Simulation summary

FeYF₆ (C2/m, No. 12) by r2SCAN+U+rVV10 → electron density of states mass 37 m_e, effective density of conduction states at 300 K 5.6e+21 per cm³, distance to the next conduction band of its spin 0.00 eV, hole mass 9.0 m_e, hole density of states mass 11 m_e, effective density of valence states at 300 K 8.7e+20 per cm³
Ba₀.₅Sr₀.₅Hf₀.₇₅Sn₀.₂₅O₃/Sr₀.₅Pb₀.₅SnO₃ interface on a (001) Ba₀.₅Sr₀.₅Hf₀.₇₅Sn₀.₂₅O₃ substrate by a dielectric-dependent hybrid + SOC (remark: this method failed a lab check: barrier for electrons) → electron barrier from the first layer into the second -2.433 eV